First-principles data

When orthorhombic intermetallic MnNi4Ga (Cmcm) is calculated with DFT (r2SCAN), the mass density is 8.75 g/cm^3, the cohesive energy is 4.39 eV per atom and the N(E_F) is 0.446 per eV per atom. When rhombohedral C (carbon) (R-3m) is calculated with r2SCAN+rVV10, the mass density is 2.22 g/cm^3, the E_compound − E_competing phases is 6 meV per atom, the cohesive energy is 7.70 eV per atom and the N(E_F) is 0.01 per eV per atom. As measured, C (diamond, Fd-3m) has a cohesive energy of 7.42 eV per atom (Born-Haber cycle). As measured, C (graphite, P63/mmc) has a density of 2.26 g/cm³ (298 K). When orthorhombic CsAgPo (Cmcm) is calculated with DFT (PBE), the mass density is 5.22 g/cm^3 and the cohesive energy is 2.38 eV per atom. When ErSc3O6 (Ia-3) is calculated with DFT (r2SCAN), the mass density is 5.30 g/cm^3 and the E_compound − E_competing phases is 25 meV per atom. We ran r2SCAN+rVV10 on Ag3FeCl6 (P21/c) and found that its mass density is 4.68 g/cm^3, its E_compound − E_competing phases is 2 meV per atom and its cohesive energy is 3.09 eV per atom. We ran r2SCAN+U on KFe2F6 (P4/mmm) and found that its mass density is 3.45 g/cm^3, its E_compound − E_competing phases is 31 meV per atom and its N(E_F) is 0.31 per eV per atom. When VIr2B2 (Cc) is calculated with DFT (r2SCAN), the mass density is 14.07 g/cm^3, the E_compound − E_competing phases is 138 meV per atom, the cohesive energy is 6.66 eV per atom and the N(E_F) is 0.45 per eV per atom. We ran DFT (r2SCAN) on cubic Rb2Ba2(O2)3 (I2_13) and found that its mass density is 5.04 g/cm^3, its E_compound − E_competing phases is 69 meV per atom and its cohesive energy is 3.90 eV per atom. When orthorhombic CsLaZnTe3 (cesium lanthanum zinc telluride) (Cmcm) is calculated with DFT (r2SCAN), the mass density is 5.02 g/cm^3, the E_compound − E_competing phases is -4 meV per atom and the cohesive energy is 3.52 eV per atom. In the lab, it shows a density of 5.248 g/cm³ (orthorhombic, 153 K, calculated from X-ray cell). When H2Cl2O5 (Cm) is calculated with r2SCAN+D4, the mass density is 2.05 g/cm^3. We ran r2SCAN+rVV10 on orthorhombic Hg3Br5Cl (Cmc2_1) and found that its mass density is 6.19 g/cm^3, its E_compound − E_competing phases is 2 meV per atom and its cohesive energy is 1.81 eV per atom. We ran DFT (r2SCAN) on tetragonal RbMn2CuAs2 (rubidium manganese copper arsenide) (I4/mmm) and found that its mass density is 4.80 g/cm^3, its E_compound − E_competing phases is 81 meV per atom and its cohesive energy is 3.24 eV per atom.